DFT results

| Formula | Theory | Volume of the conventional unit cell (Z = 4) [Å³] | Volume per atom [Å³] |
|---|---|---|---|
| pyrite-type PtAs2 | PBE | 222.4 | 18.53 |